Computed values

N12 run on Ta3C2P [P63/mmc, #194] finished: unit cell volume = 145.1 Å³, number of formula units Z = 2
r2SCAN+rVV10 run on InAlSe2Te [Cm, #8] finished: unit-cell volume (10 atoms) = 261.0 Å³
rev-vdW-DF2 run on RbSn2Br5 [I4/mcm] finished: unit cell volume = 1015 Å³, number of formula units Z = 4
PBE+D3(BJ) run on titanium disulphide [P-3m1, #164] finished: unit cell volume (3 atoms) = 53.96 Å³
optB86b-vdW run on 2H-WSe2 [P63/mmc] finished: unit cell volume (Z = 2) = 123.7 Å³, volume per atom = 20.62 Å³
r²SCAN run on magnesium tungsten nitride MgWN2 [P63/mmc, #194] finished: conventional cell volume (Z = 2) = 77.44 Å³
r2SCAN+rVV10 run on barium gallium arsenide BaGa2As2 [P21/c, #14] finished: volume of the conventional unit cell = 509.4 Å³, number of atoms in the cell = 20
GFN1-xTB (tight binding) run on Cu-Ga compound Cu8Ga [I4/mmm, #139] finished: unit cell volume (18 atoms) = 261.6 Å³, volume per atom = 14.53 Å³
r²SCAN run on AlB2-type MgB2 [P6/mmm] finished: unit-cell volume (Z = 1) = 28.64 Å³
r²SCAN run on Ga3AsTe2 [P63/mcm, #193] finished: unit cell volume (Z = 4) = 767.8 Å³, volume per atom = 31.99 Å³
r2SCAN+rVV10 run on MnP-type iron monoarsenide finished: cell volume = 110.3 Å³, number of atoms in the cell = 8
r2SCAN+rVV10 run on Sn2Se3 [R-3c] finished: volume of the unit cell (hexagonal axes, 30 atoms) = 820.5 Å³